Calculated properties

r²SCAN+rVV10 gives Cs3Ag3Sb2 (space group R-3m) a hole mass (in the ab plane) of 0.95 m_e and a hole mass (along c) of 0.80 m_e.
r²SCAN+rVV10 predicts that PdGeTe3 (space group C2/m) has a hole mass (at 8° from [101]) of 0.44 m_e, a hole mass (at 18° from [10−1]) of 1.3 m_e and a hole mass (along b) of 2.0 m_e.
DFT-r2SCAN predicts that ZrP2O7 (space group Pnnm) has a hole mass (along c) of 1.6 m_e, a hole mass (along b) of 3.2 m_e and a hole mass (along a) of 6.3 m_e.
r²SCAN+rVV10 gives Rb2KSbSe4 (space group I-42m) a hole mass (in the ab plane) of 2.0 m_e and a hole mass (along c) of 1.5 m_e.
r²SCAN+U predicts that FeO (space group C2/c) has a hole mass (along b) of 5.8 m_e, a hole mass (at 10° from c) of 11 m_e and a hole mass (at 10° from the normal to the bc plane) of 17 m_e.
DFT-r2SCAN predicts that Ba3YRhO6 (space group R-3c) has a hole mass (in the ab plane) of 8.6 m_e and a hole mass (along c) of 5.3 m_e.
DFT-r2SCAN gives NaAgCaF4 (space group Imma) a hole mass (along c) of 9.7 m_e, a hole mass (along a) of 11 m_e and a hole mass (along b) of 19 m_e.
r²SCAN+rVV10 predicts that Pd4Te3Br4 (space group P-1) has a hole mass (at 16° from [101]) of 1.9 m_e, a hole mass (at 16° from [10−1]) of 4.8 m_e and a hole mass (at 5° from b) of 9.0 m_e.
DFT-r2SCAN gives NdAl3(BO3)4 (space group R32) a hole mass (in the ab plane) of 8.9 m_e and a hole mass (along c) of 44 m_e.
r²SCAN+rVV10 gives Cs2LaPuSe4 (space group P2/m) a hole mass (along b) of 0.81 m_e, a hole mass (at 3° from a) of 3.1 m_e and a hole mass (at 3° from the normal to the ab plane) of 10 m_e.
r²SCAN+rVV10 predicts that CrW2Se2S4 (space group R3m) has a hole mass (in the ab plane) of 0.73 m_e and a hole mass (along c) of 1.2 m_e.
r²SCAN+rVV10 gives C10H16N8O3 (space group I4_1) a hole mass (in the ab plane) of 11 m_e and a hole mass (along c) of 15 m_e.